First-principles data

r2SCAN run on Na₄GeO₄ in P1̄, No. 2, at T = 300 K finished: cutoff frequency for 50% of the phonon heat transport in 100 nm grains = 75 cm-1, cutoff frequency for 90% of the phonon heat transport in 100 nm grains = 193 cm-1